Formula, Space group, Theory, Result
cesium tetrachloroplatinate (Cs2PtCl4), P4/mmm, GGA-PBEsol, unit cell volume 248.8 Å³; number of formula units Z 1
LuTaN2, P63/mmc, r²SCAN, cell volume (Z = 2) 92.80 Å³